Calculated properties

Formula  Space group  Theory  Result
triclinic GeAs₂O₇  P1̄, triclinic  r²SCAN+rVV10  conventional cell volume (20 atoms) 255.4 Å³
tetragonal Li₂AgSn₂  I4₁/amd, tetragonal  PBEsol  unit cell volume 410.2 Å³; number of atoms in the cell 20
Ag7CuF12  R-3  r2SCAN  unit cell volume (hexagonal axes, 60 atoms) 856.2 Å³
Ge3Sn  P63mc  LDA  volume of the conventional unit cell 199.7 Å³; number of atoms in the cell 8; volume per atom 24.96 Å³